Compound & Symmetry & Theory & Unit-cell volume [Å³] & Number of atoms in the cell \\
\hline
Ti3SiB & Cmcm & LDA & 269.8 & 20 \\